Computed values

Compound; Symmetry; Theory; Result
Ag2SO4; Fd-3m; DFT-r2SCAN; "n-type DOS effective mass 0.46 m_e; effective density of states at the conduction band edge at 300 K 7.9e+18 cm⁻³; energy offset of the second conduction band from the first 1.86 eV; hole mass 2.1 m_e; DOS effective mass m*_DOS (holes) 4.2 m_e; 300 K effective density of valence-band states NV 2.1e+20 cm⁻³"
tetragonal LaYMo2O8; I-4; r²SCAN+U; "average partial charge on lanthanum by Bader partitioning 2.24 e; average partial charge on yttrium by Bader partitioning 2.32 e; average partial charge on molybdenum by Bader partitioning 2.55 e; average partial charge on oxygen by Bader partitioning -1.21 e"